We ran r2SCAN+rVV10 on Tl$_{2}$PbZrS$_{4}$ (C2/c) and found that its Tl-projected mean phonon frequency is 45 cm^-1, its Pb-projected mean phonon frequency is 62 cm^-1, its Zr-projected mean phonon frequency is 147 cm^-1 and its S-projected mean phonon frequency is 205 cm^-1. When SrBiVO5 (P-1) is calculated with r2SCAN, the Sr-projected mean phonon frequency is 132 cm^-1, the Bi-projected mean phonon frequency is 107 cm^-1, the V-projected mean phonon frequency is 420 cm^-1 and the O-projected mean phonon frequency is 404 cm^-1.